First-principles data

- CrRb₂CsCl₆ (P2₁/c): r2SCAN+U+rVV10 Rb quadrupolar coupling constant C_Q (absolute value) 9.56 MHz, highest nuclear quadrupole resonance frequency of rubidium 5.20 MHz, principal EFG component V_zz at the Cr site 0.83 ×10²¹ V/m², (V_xx − V_yy)/V_zz at the Cr site 0.87, Cr quadrupolar coupling constant C_Q (absolute value) 3.01 MHz, highest nuclear quadrupole resonance frequency of chromium 1.68 MHz
- Sn₂Ag₂Mg₂Sr (R3̄m): r²SCAN Mg quadrupolar coupling constant C_Q (absolute value) 1.71 MHz, highest nuclear quadrupole resonance frequency of magnesium 0.513 MHz, principal EFG component V_zz at the Ag site 7.47 ×10²¹ V/m², (V_xx − V_yy)/V_zz at the Ag site 0.00, principal EFG component V_zz at the Sn site -1.34 ×10²¹ V/m², (V_xx − V_yy)/V_zz at the Sn site 0.00
- Ga₂NiCa (Cmcm): r²SCAN Ni quadrupolar coupling constant C_Q (absolute value) 8.57 MHz, highest nuclear quadrupole resonance frequency of nickel 4.62 MHz, principal EFG component V_zz at the Ga site 7.27 ×10²¹ V/m², (V_xx − V_yy)/V_zz at the Ga site 0.11, Ga quadrupolar coupling constant C_Q (absolute value) 30.1 MHz, highest nuclear quadrupole resonance frequency of gallium 15.1 MHz
- Al₂SrSi₂ (P3̄m1): r²SCAN Al quadrupolar coupling constant C_Q (absolute value) 1.01 MHz, highest nuclear quadrupole resonance frequency of aluminum 0.303 MHz, principal EFG component V_zz at the Si site -0.33 ×10²¹ V/m², (V_xx − V_yy)/V_zz at the Si site 0.00
- Be₂CsP₃O₁₀ (C2/c): r²SCAN Be quadrupolar coupling constant C_Q (absolute value) 0.212 MHz, highest nuclear quadrupole resonance frequency of beryllium 0.111 MHz
- baylissite (K₂Mg(CO₃)₂·4H₂O): r2SCAN+rVV10 Mg quadrupolar coupling constant C_Q (absolute value) 2.52 MHz, highest nuclear quadrupole resonance frequency of magnesium 0.723 MHz, principal EFG component V_zz at the C site 3.04 ×10²¹ V/m², (V_xx − V_yy)/V_zz at the C site 0.09
- Li3GaGeO5 (Pna21): r²SCAN Ge quadrupolar coupling constant C_Q (absolute value) 45.8 MHz, highest nuclear quadrupole resonance frequency of germanium 7.21 MHz
- VTiO₃ (R3̄): r2SCAN+U V quadrupolar coupling constant C_Q (absolute value) 0.767 MHz, highest nuclear quadrupole resonance frequency of vanadium 0.164 MHz, principal EFG component V_zz at the O site -2.60 ×10²¹ V/m², (V_xx − V_yy)/V_zz at the O site 0.46, O quadrupolar coupling constant C_Q (absolute value) 1.61 MHz, highest nuclear quadrupole resonance frequency of oxygen 0.465 MHz
- CoKF₆ (R3̄m): r2SCAN+U Co quadrupolar coupling constant C_Q (absolute value) 185 MHz, highest nuclear quadrupole resonance frequency of cobalt 39.7 MHz, principal EFG component V_zz at the F site 21.7 ×10²¹ V/m², (V_xx − V_yy)/V_zz at the F site 0.18
- SnRhNiLaAs (P4/nmm): r²SCAN Ni quadrupolar coupling constant C_Q (absolute value) 4.37 MHz, highest nuclear quadrupole resonance frequency of nickel 2.18 MHz, principal EFG component V_zz at the Rh site -2.35 ×10²¹ V/m², (V_xx − V_yy)/V_zz at the Rh site 0.00, principal EFG component V_zz at the Sn site -10.2 ×10²¹ V/m², (V_xx − V_yy)/V_zz at the Sn site 0.00
- GaMg (I4₁/a): r²SCAN Ga quadrupolar coupling constant C_Q (absolute value) 15.3 MHz, highest nuclear quadrupole resonance frequency of gallium 8.71 MHz
- AlMgRbS₃ (Cmcm): r²SCAN Mg quadrupolar coupling constant C_Q (absolute value) 6.97 MHz, highest nuclear quadrupole resonance frequency of magnesium 2.09 MHz, principal EFG component V_zz at the Al site -2.83 ×10²¹ V/m², (V_xx − V_yy)/V_zz at the Al site 0.29, Al quadrupolar coupling constant C_Q (absolute value) 10.0 MHz, highest nuclear quadrupole resonance frequency of aluminum 2.96 MHz
- SrCaAg2Bi2 (P-3m1): r2SCAN+rVV10 Ca quadrupolar coupling constant C_Q (absolute value) 0.313 MHz, highest nuclear quadrupole resonance frequency of calcium 0.067 MHz, principal EFG component V_zz at the Ag site 11.3 ×10²¹ V/m², (V_xx − V_yy)/V_zz at the Ag site 0.00, principal EFG component V_zz at the Bi site -26.3 ×10²¹ V/m², (V_xx − V_yy)/V_zz at the Bi site 0.00
- C₁₅H₆BrNO₃ (P1̄): r2SCAN+rVV10 Br quadrupolar coupling constant C_Q (absolute value) 583 MHz, highest nuclear quadrupole resonance frequency of bromine 293 MHz
- Ti₅B₂Sb (I4/mcm): r²SCAN Sb quadrupolar coupling constant C_Q (absolute value) 119 MHz, highest nuclear quadrupole resonance frequency of antimony 35.6 MHz
- NiGaSi (P4/nmm): r²SCAN Ga quadrupolar coupling constant C_Q (absolute value) 0.624 MHz, highest nuclear quadrupole resonance frequency of gallium 0.312 MHz, principal EFG component V_zz at the Si site -0.22 ×10²¹ V/m², (V_xx − V_yy)/V_zz at the Si site 0.00